We ran r²SCAN+D3(BJ) on magnesium aluminium oxide spinel [Fd-3m] (+1.5% uniaxial strain along [111]) and found that its median energy of the optical transitions is 13.89 eV, its energy relative to the unstrained cell is 2.355 meV/atom and its uniaxial stress, positive in tension is 5.676 GPa.

We ran mTASK on HfV2WO10 [P4] (at 10 GPa) and found that its median energy of the optical transitions is 6.706 eV.

We ran DFT (r2SCAN) on Ba3MoO6 [C2/m] and found that its median energy of the optical transitions is 7.617 eV.

We ran DFT (r2SCAN) on LaHfSbO6 [P312] (-0.5% biaxial strain in the (11-20) plane) and found that its median energy of the optical transitions is 9.471 eV, its energy relative to the unstrained cell is 0.552 meV/atom and its mean in-plane stress, positive in tension is -1.020 GPa.

When potassium cyanide [Cc] (at 2 GPa) is calculated with DFT (r2SCAN), the median energy of the optical transitions is 10.94 eV.

When CdHfO3 [R-3] is calculated with DFT-PBEsol, the median energy of the optical transitions is 7.866 eV.

We ran mTASK on antifluorite dimagnesium germanide (+1% uniaxial strain along [001]) and found that its median energy of the optical transitions is 4.382 eV.

When Rb3SF [Pm-3m] is calculated with G0W0+BSE, the median energy of the optical transitions is 6.218 eV.